formula & symmetry & system & functional & result & observed \\
\hline
SnGe2O6 & Ima2 & same cell size and shape as SnSi2O6 & MACE-MPA-0 (machine-learned potential) & minimum optical phonon frequency ω_min at the Γ point (imaginary modes negative) -98.27 1/cm & - \\
SrRhGeSi2 & I4mm & - & GGA-PBEsol & minimum optical phonon frequency ω_min at the Γ point (imaginary modes negative) 119.8 1/cm; phonon-limited basal-plane resistivity at room temperature 32.88 μΩ-cm; phonon-induced electrical resistivity in the c direction at room temperature 27.45 μΩ-cm; EPC constant λ 0.490; electron MFP at room temperature 6.569 nm & - \\
HgAlSI & P3m1 & - & vdW-DF3-opt2 & minimum optical phonon frequency ω_min at the Γ point (imaginary modes negative) 20.35 1/cm & - \\
Ca2AuNi2 & Immm & - & GGA-PBEsol & minimum optical phonon frequency ω_min at the Γ point (imaginary modes negative) 87.29 1/cm; EPC constant λ 0.200; electron MFP at room temperature 14.07 nm & - \\
K2CdTe2 & Ibam & - & r²SCAN & minimum optical phonon frequency ω_min at the Γ point (imaginary modes negative) 45.63 1/cm; average ε_∞ 4.489; n_∞ (orientational average) 2.119 & - \\
Zr2Rh3Si & R-3m & - & GGA-PBEsol & minimum optical phonon frequency ω_min at the Γ point (imaginary modes negative) 14.48 1/cm & - \\
MoPt2Ag & P4/mmm & - & SevenNet-l3i5 (machine-learned potential) & minimum optical phonon frequency ω_min at the Γ point (imaginary modes negative) 56.31 1/cm & - \\
TiNb3B4 & Cm & - & PET-OMat-S (machine-learned potential) & minimum optical phonon frequency ω_min at the Γ point (imaginary modes negative) 213.7 1/cm & - \\
Cs3PS3 & R3m & -1.5% [1-100] uniaxial strain & GGA-PBEsol & minimum optical phonon frequency ω_min at the Γ point (imaginary modes negative) 43.25 1/cm; average ε_∞ 4.221; n_∞ (orientational average) 2.055 & - \\
GaAl4N2P3 & I-4m2 & +1.6% (001) biaxial strain & r²SCAN & minimum optical phonon frequency ω_min at the Γ point (imaginary modes negative) 100.3 1/cm & - \\
SnSiC & P-3m1 & same cell size and shape as GeSiC & GGA-PBEsol & minimum optical phonon frequency ω_min at the Γ point (imaginary modes negative) -39.85 1/cm & - \\
W2IrNi & Pmm2 & under uniaxial strain of +3% in the [100] direction, other dimensions fixed & GGA-PBEsol & minimum optical phonon frequency ω_min at the Γ point (imaginary modes negative) 90.50 1/cm & - \\
AuAg2 & C2/m & - & CHGNet 0.3.0 (machine-learned potential) & minimum optical phonon frequency ω_min at the Γ point (imaginary modes negative) 42.00 1/cm & - \\
NaCaLuH6 & P-6 & -0.5% (0001) biaxial strain & GGA-PBEsol & minimum optical phonon frequency ω_min at the Γ point (imaginary modes negative) 48.60 1/cm; average ε_∞ 4.779; n_∞ (orientational average) 2.186; Δn (n_e − n_o) 0.025 & - \\
Zr2Fe2Al & Immm & +1.5% [100] uniaxial strain & EAM (force field) & minimum optical phonon frequency ω_min at the Γ point (imaginary modes negative) 65.64 1/cm & - \\
hcp Co & P63/mmc & -2% uniaxial strain along [1-100] & PET-OMat-S (machine-learned potential) & minimum optical phonon frequency ω_min at the Γ point (imaginary modes negative) 152.0 1/cm & - \\
AgAu5Cd2 & I4/mmm & on the lattice of AgAu5In2 & GGA-PBEsol & minimum optical phonon frequency ω_min at the Γ point (imaginary modes negative) 33.91 1/cm & - \\
SbTaO4 & I4_1/a & - & GGA-PBEsol & minimum optical phonon frequency ω_min at the Γ point (imaginary modes negative) -68.00 1/cm; average ε_∞ 7.166; n_∞ (orientational average) 2.677; Δn (n_e − n_o) -0.201 & SbTaO4 (stibiotantalite, Pna21): refractive index = 2.46 (single crystal, at 589 nm, greatest principal value), size of the birefringence = 0.08 (single crystal, at 589 nm) \\
Ba2PI & R3m & - & GGA-PBEsol & minimum optical phonon frequency ω_min at the Γ point (imaginary modes negative) 54.13 1/cm; orientation-averaged phonon thermal conductivity at room temperature 1.396 W/m·K; 300 K lattice thermal conductivity (LTC) transverse to the c axis 1.630 W/m·K; c-axis lattice thermal conductivity at room temperature 0.928 W/m·K; lattice thermal conductivity (κ_xx + κ_yy + κ_zz)/3 at room temperature with one isotope per element 1.398 W/m·K & - \\
NbSnSSe3 & P3m1 & - & r2SCAN+rVV10 & minimum optical phonon frequency ω_min at the Γ point (imaginary modes negative) -34.50 1/cm & - \\
B5P2As2Sb & R3m & - & r²SCAN & minimum optical phonon frequency ω_min at the Γ point (imaginary modes negative) 89.41 1/cm & - \\
Rb2CsNbO4 & I-42m & - & GGA-PBEsol & minimum optical phonon frequency ω_min at the Γ point (imaginary modes negative) 49.92 1/cm; average ε_∞ 2.772; n_∞ (orientational average) 1.665; Δn (n_e − n_o) -0.036 & - \\
ordered TaTiGe0.5Si0.5 & P4mm & [110]–[001] shear strain: +2.25% & PET-OMAD-S (machine-learned potential) & minimum optical phonon frequency ω_min at the Γ point (imaginary modes negative) 73.33 1/cm & - \\
β-BeO & - & under 2.5 GPa pressure & GGA-PBEsol & minimum optical phonon frequency ω_min at the Γ point (imaginary modes negative) 177.1 1/cm; orientation-averaged phonon thermal conductivity at room temperature 231.3 W/m·K; 300 K lattice thermal conductivity (LTC) transverse to the c axis 185.0 W/m·K; c-axis lattice thermal conductivity at room temperature 324.1 W/m·K; lattice thermal conductivity (κ_xx + κ_yy + κ_zz)/3 at room temperature with one isotope per element 233.6 W/m·K & BeO (P63mc) at ambient pressure: thermal conductivity = 220 W/(m K), thermal conductivity = 2.1 W/(cm K) (ceramic, 98% BeO); BeO (bromellite, P63mc) at ambient pressure: thermal conductivity = 370 W/(m K) (in the basal plane) \\